Calculations on Sr2TiSnO6 in I4/m with r2SCAN meta-GGA (remark: doubtful: the cell and its end members may not have kept one structure) yield a mixing enthalpy with respect to I4/mcm SrTiO3 and I4/mcm SrSnO3 of 4.498 meV per atom.